DFT results

We ran SevenNet-0 (machine-learned potential) on SnHgCu2Se2S2 [Fmm2] (under biaxial strain of +1.6% in the (001) plane, other dimensions fixed) and found that its strain-induced change in total energy is 4.302 meV atom⁻¹ and its average in-plane normal stress (+ tensile, − compressive) is 1.740 GPa.